Computed values

| Compound | Symmetry | Functional | Result |
|---|---|---|---|
| trigonal Sn₃SiGe₄ | P3m1 | DFT-r2SCAN | conventional cell volume 215.0 Å³; number of formula units Z 1; volume per atom 26.88 Å³ |
| Zr2Cd | I4/mmm | DFT-PBE | cell volume V 134.7 Å³; number of formula units Z 2 |
| RhGe | Pnma | PET-OMAD-S (machine-learned potential) | unit cell volume 118.5 Å³; number of formula units Z 4 |
| tetragonal TaNi | P4/nmm | r2SCAN+rVV10 | unit cell volume (Z = 2) 56.51 Å³ |
| RbCrP2Se6S | C2 | r2SCAN+rVV10 | volume of the conventional unit cell (22 atoms) 591.4 Å³; volume per atom 26.88 Å³ |
| tetragonal TaMoN | P4/nmm | DFT-r2SCAN | unit-cell volume (6 atoms) 73.98 Å³ |
| orthorhombic LaTiSbO₆ | Pna2₁ | DFT-r2SCAN | cell volume V (36 atoms) 453.6 Å³ |
| tetragonal Y₃RuCu₂ | P4/mmm | DFT-r2SCAN | volume of the conventional unit cell (Z = 1) 122.4 Å³ |